First-principles data

Compound	Symmetry	Theory	Optical absorption per unit volume of a small spherical particle in water between 400 and 700 nm [μm²/μm³]	Optical absorption per unit volume of a small spherical particle in water between 700 and 1350 nm [μm²/μm³]
La6NTe5	No. 12	r²SCAN+rVV10	9.6	19